DFT results

We ran DFT-PBE on rhombohedral Li2 Pd2 Sb1 (R-3m, no. 166) (wavelength: 633, thickness: 10) and found that its minimum principal-axis plasma energy ħω_p,min is 3.93 eV, its reflectance at 633 nm is 66 %, its plasmonic FOM (−Re ε/Im ε) at 633 nm is 1.00, its perceptual lightness L* is 79, its a* is 3 and its b* is 20. We ran DFT (r2SCAN) on Li4Pd2SiAs (P-4m2) and found that its minimum principal-axis plasma energy ħω_p,min is 5.16 eV, its solar absorptance of a flat surface is 30 %, its plasmonic FOM (−Re ε/Im ε) at 633 nm is 3.01, its reflectance at 633 nm is 82 % and its T_vis (daylight, 10 nm thick film) is 74 %. We ran DFT (r2SCAN) on LiMg2Pt3Sb3 (Imm2) and found that its minimum principal-axis plasma energy ħω_p,min is 5.95 eV, its solar absorptance of a flat surface is 31 %, its plasmonic FOM (−Re ε/Im ε) at 633 nm is 2.55, its reflectance at 633 nm is 79 % and its T_vis (daylight, 10 nm thick film) is 75 %. When hexagonal Mo1 S2 Se2 Ta1 (P-6m2, no. 187) is calculated with DFT (r2SCAN), the minimum principal-axis plasma energy ħω_p,min is 0.97 eV, the solar absorptance of a flat surface is 67 %, the plasmonic FOM (−Re ε/Im ε) at 633 nm is 0.00, the reflectance at 633 nm is 33 % and the T_vis (daylight, 10 nm thick film) is 44 %. We ran DFT-PBEsol on orthorhombic Cs1 Hg2 (Imma, no. 74) (wavelength: 555, thickness: 10) and found that its minimum principal-axis plasma energy ħω_p,min is 2.69 eV, its intermediate-to-maximum principal plasma frequency ratio is 0.89, its reflectance at 555 nm is 35 %, its plasmonic FOM (−Re ε/Im ε) at 555 nm is 0.00, its perceptual lightness L* is 65 and its a* is -7. We ran r²SCAN+rVV10 on TaNCl (Pmmn) and found that its minimum principal-axis plasma energy ħω_p,min is 0.29 eV, its solar absorptance of a flat surface is 56 %, its plasmonic FOM (−Re ε/Im ε) at 633 nm is 0.00 and its reflectance at 633 nm is 44 %. We ran r²SCAN+rVV10 on tetragonal Al1 Cu1 Re1 (P4/nmm, no. 129) (wavelength: 633, thickness: 10) and found that its minimum principal-axis plasma energy ħω_p,min is 1.67 eV, its reflectance at 633 nm is 40 %, its plasmonic FOM (−Re ε/Im ε) at 633 nm is 0.00, its perceptual lightness L* is 73, its a* is -2 and its b* is -8. When Hg3SbF6 (P-3m1) is calculated with r²SCAN+rVV10, the minimum principal-axis plasma energy ħω_p,min is 0.09 eV, the solar absorptance of a flat surface is 38 %, the plasmonic FOM (−Re ε/Im ε) at 633 nm is 6.04 and the reflectance at 633 nm is 64 %. We ran DFT-PBE on PdPo2 (P-3m1) (wavelength: 633, thickness: 10) and found that its minimum principal-axis plasma energy ħω_p,min is 5.06 eV, its reflectance at 633 nm is 81 %, its plasmonic FOM (−Re ε/Im ε) at 633 nm is 1.51, its perceptual lightness L* is 91, its a* is 0.00 and its b* is 5. We ran DFT-PBEsol on rhombohedral In3 Mg1 Pd1 Pt3 (R-3m, no. 166) (wavelength: 633, thickness: 10) and found that its minimum principal-axis plasma energy ħω_p,min is 6.69 eV, its intermediate-to-maximum principal plasma frequency ratio is 0.95, its reflectance at 633 nm is 47 %, its plasmonic FOM (−Re ε/Im ε) at 633 nm is 0.26, its perceptual lightness L* is 76 and its a* is -4.